Simulation summary

## Mg4ZrSnO8 (P2/m)
LDA results
cell volume: 154.9 Å³
number of atoms in the cell: 14

## Mn3Cu4Ge2 (P-62m)
PBEsol results
cell volume (9 atoms): 111.8 Å³

## Mg3CdS4 (P-43m)
revPBE+D3(BJ) results
cell volume: 182.6 Å³
number of formula units Z: 1
volume per atom: 22.83 Å³

## AsSbSeTe2 (C2/m)
PBE+D3(BJ) results
cell volume (20 atoms): 555.6 Å³

## NiCo2SbO6 (R3)
r2SCAN results
cell volume (hexagonal axes): 304.8 Å³
number of formula units Z: 3
volume per atom: 10.16 Å³

## In2Te3 (Imm2)
rev-vdW-DF2 results
cell volume: 362.0 Å³
number of atoms in the cell: 10

## Hf2Ag2ZnF14 (C2/m)
PBEsol results
cell volume (Z = 2): 538.6 Å³
volume per atom: 14.17 Å³

## TaGa2Ge2 (P42/m)
r2SCAN results
cell volume: 162.8 Å³
number of atoms in the cell: 10

## ScHf3C2Te2 (P3m1)
PET-MAD-S 1.6 (machine-learned potential) results
cell volume (8 atoms): 140.6 Å³

## YLiO2 (P63/mmc)
MACE-MPA-0 (machine-learned potential) results
cell volume: 124.4 Å³
number of formula units Z: 2
volume per atom: 15.55 Å³

## Rb2TiF6 (rubidium hexafluorotitanate) (Fm-3m)
HSE06 results
cell volume (36 atoms): 671.8 Å³
volume per atom: 18.66 Å³

## TaW (Cmmm)
PET-OMAD-S (machine-learned potential) results
cell volume: 66.13 Å³
number of atoms in the cell: 4

## Mn3O2(BO3) (Pbam)
r2SCAN+U results
cell volume: 371.5 Å³
number of atoms in the cell: 36

## GaB2N3 (Fmm2)
r2SCAN+rVV10 results
cell volume: 245.5 Å³
number of atoms in the cell: 24

## bcc niobium
optB88-vdW results
cell volume: 36.12 Å³
number of atoms in the cell: 2

## Cd2Zn3TeSSe3 (Pm)
Stillinger-Weber (force field) results
cell volume: 503.4 Å³
number of formula units Z: 2